DFT results

Task: estimate the DFT-r2SCAN result for Mo<sub>2</sub>Os<sub>7</sub>C [No. 187].
Answer: unit cell volume 134.6 Å³ and number of atoms in the cell 10

Q: What does r2SCAN+rVV10 give for UOBr4 [I4/m]?
A: The volume of the conventional unit cell (12 atoms) is 363.1 Å³.

Task: estimate the optB88-vdW+U result for HgZn<sub>3</sub>S<sub>3</sub>Se [No. 156].
Answer: conventional cell volume 174.7 Å³ and number of formula units Z 1

Task: estimate the r2SCAN+D3(BJ) result for NbMo<sub>3</sub>S<sub>4</sub>Se<sub>4</sub> [No. 187].
Answer: volume of the conventional unit cell (12 atoms) 233.2 Å³ and volume per atom 19.43 Å³

Task: estimate the optB88-vdW result for Ba<sub>2</sub>Bi [No. 139].
Answer: volume of the unit cell 532.9 Å³ and number of atoms in the cell 12

Q: What does PET-MAD-S 1.6 (machine-learned potential) give for BaSrPb<sub>2</sub>Zn<sub>2</sub>N<sub>4</sub> [No. 38]?
A: The volume of the conventional unit cell (20 atoms) is 390.1 Å³ and the volume per atom is 19.50 Å³.

Task: estimate the SevenNet-0 (machine-learned potential) result for LuNi<sub>4</sub>As<sub>2</sub> [No. 136].
Answer: cell volume 194.3 Å³ and number of atoms in the cell 14

Q: What does DFT-HSE06 give for Mn<sub>2</sub>PtPdNi<sub>2</sub> [No. 123]?
A: The unit cell volume (Z = 1) is 84.00 Å³ and the volume per atom is 14.00 Å³.

Q: What does DFT-HSE06 give for CuIn3Sb2Te2 [P-4m2]?
A: The volume of the unit cell is 262.8 Å³ and the number of formula units Z is 1.

Task: estimate the DFT-PBEsol result for ZnSe [No. 194].
Answer: conventional cell volume 73.98 Å³ and number of atoms in the cell 4

Task: estimate the DFT-PBE result for HfZrCO [No. 123].
Answer: unit cell volume 49.36 Å³ and number of formula units Z 1

Task: estimate the DFT-PBEsol result for Ga4Al2Sb3P3 [P3m1].
Answer: volume of the conventional unit cell (12 atoms) 292.4 Å³

Q: What does DFT-PBE give for LaIrSi-type BaPtAs?
A: The unit cell volume (Z = 4) is 317.5 Å³ and the volume per atom is 26.46 Å³.

Task: estimate the r2SCAN+rVV10 result for C<sub>6</sub>H<sub>6</sub>BBrO<sub>2</sub> [No. 2].
Answer: volume of the unit cell (32 atoms) 345.9 Å³ and volume per atom 10.81 Å³

Q: What does r2SCAN+rVV10 give for Ge<sub>2</sub>S<sub>3</sub>F<sub>2</sub> [No. 20]?
A: The volume of the conventional unit cell (140 atoms) is 2667 Å³ and the volume per atom is 19.05 Å³.

Q: What does PET-OMAD-S (machine-learned potential) give for InGaTe<sub>2</sub> [No. 123]?
A: The volume of the conventional unit cell is 107.4 Å³ and the number of formula units Z is 1.

Task: estimate the WC result for TiC [No. 187].
Answer: volume of the unit cell (Z = 1) 21.14 Å³

Q: What does DFT-r2SCAN give for LaYInAl [No. 99]?
A: The unit cell volume (Z = 1) is 108.4 Å³.

Q: What does LAK give for MgMn [Pm-3m]?
A: The unit cell volume (2 atoms) is 36.41 Å³ and the volume per atom is 18.20 Å³.

Q: What does DFT-r2SCAN give for PdPtB [Fdd2]?
A: The volume of the unit cell (48 atoms) is 620.0 Å³.

Task: estimate the r2SCAN+rVV10 result for W<sub>2</sub>VSe<sub>4</sub>Te<sub>2</sub> [No. 156].
Answer: unit cell volume 205.6 Å³ and number of atoms in the cell 9

Task: estimate the DFT-r2SCAN result for Mn<sub>3</sub>Ti<sub>3</sub>S<sub>8</sub> [No. 166].
Answer: conventional cell volume (hexagonal axes, Z = 3) 810.2 Å³

Task: estimate the DFT-r2SCAN result for Ca<sub>3</sub>Au<sub>7</sub>Ge<sub>4</sub> [No. 12].
Answer: unit cell volume (28 atoms) 562.8 Å³

Task: estimate the DFT-r2SCAN result for Y<sub>4</sub>Ge<sub>3</sub> [No. 220].
Answer: unit cell volume (Z = 4) 692.7 Å³

Task: estimate the DFT-r2SCAN result for Tl<sub>2</sub>HfS<sub>3</sub> [No. 11].
Answer: cell volume V 311.4 Å³ and number of formula units Z 2

Task: estimate the DFT-r2SCAN result for Ta<sub>6</sub>CoB<sub>2</sub> [No. 189].
Answer: volume of the conventional unit cell 130.0 Å³ and number of atoms in the cell 9

Task: estimate the DFT-r2SCAN result for half-Heusler FeZrTe.
Answer: unit-cell volume 222.1 Å³ and number of formula units Z 4

Q: What does vdW-DF-cx give for Ge5Te4I2 [P-3m1]?
A: The cell volume V (Z = 1) is 313.8 Å³.

Task: estimate the rev-vdW-DF2 result for 4H-GaSe.
Answer: unit-cell volume 399.3 Å³ and number of atoms in the cell 16

Task: estimate the DFT-PBEsol result for InGa2PAs2 [Imm2].
Answer: unit cell volume 282.2 Å³ and number of formula units Z 2

Q: What does MACE-MPA-0 (machine-learned potential) give for Pb<sub>2</sub>HfTiO<sub>6</sub> [No. 123]?
A: The cell volume V is 134.7 Å³, the number of atoms in the cell is 10 and the volume per atom is 13.47 Å³.

Q: What does PET-OMAD-S (machine-learned potential) give for Sr<sub>4</sub>Br<sub>7</sub>Cl [No. 215]?
A: The cell volume V (12 atoms) is 382.5 Å³.